First-principles data

Ta3AlB4 (Pmmm) was studied in DFT (r2SCAN), where its per-atom electron population of the occupied Ta(5d) states equals 4.1, its tantalum 5d band centre (filled states only, Fermi level at zero) equals -3.64 eV, its per-atom electron population of the occupied Al(3p) states equals 2.0, its aluminum 3p band centre (filled states only, Fermi level at zero) equals -4.27 eV, its per-atom electron population of the occupied B(2p) states equals 2.5 and its boron 2p band centre (filled states only, Fermi level at zero) equals -5.72 eV.
In2VF6 (P21/c) was studied in r2SCAN+U, where its per-atom electron population of the occupied F(2p) states equals 5.6 and its normalized first moment of the occupied F 2p projected density of states about the VBM equals -5.99 eV.